First-principles data

Y₀.₅Bi₀.₅Sc₀.₇₅Lu₀.₂₅O₃/KTaₓNb₁₋ₓO₃ (x = 0.25) heterojunction on Ba₀.₅Pb₀.₅Zr₀.₅Ge₀.₅O₃(001); a dielectric-dependent hybrid + spin-orbit coupling (remark: this method failed a lab check: barrier for electrons); conduction-band offset (KTa₀.₂₅Nb₀.₇₅O₃ minus Y₀.₅Bi₀.₅Sc₀.₇₅Lu₀.₂₅O₃) -1.87 eV
Si₁₋ₓGeₓ (x = 0.1875)/Si₁₋ₓGeₓ (x = 0.28125) heterojunction on Si₀.₇₅Ge₀.₂₅(001); HSE06 + spin-orbit coupling; conduction-band offset (Si₀.₇₁₈₇₅Ge₀.₂₈₁₂₅ minus Si₀.₈₁₂₅Ge₀.₁₈₇₅) 0.0840 eV; valence-band offset (Si₀.₈₁₂₅Ge₀.₁₈₇₅ minus Si₀.₇₁₈₇₅Ge₀.₂₈₁₂₅) -0.0751 eV; calculated bandgap of Si₀.₈₁₂₅Ge₀.₁₈₇₅ 1.01 eV; calculated bandgap of Si₀.₇₁₈₇₅Ge₀.₂₈₁₂₅ 1.02 eV
InAs/ZnₓMg₁₋ₓTe (x = 0.875) heterojunction on InAs(110); HSE06 + spin-orbit coupling (remark: this method failed a lab check: barrier for electrons); conduction-band offset (Zn₀.₈₇₅Mg₀.₁₂₅Te minus InAs) 1.558 eV
SrGeO₃/SrₓPb₁₋ₓTiO₃ (x = 0.5) heterojunction on SrTiO₃(001); a dielectric-dependent hybrid + spin-orbit coupling (remark: this method failed a lab check: barrier for electrons); conduction-band offset (Sr₀.₅Pb₀.₅TiO₃ minus SrGeO₃) 1.39 eV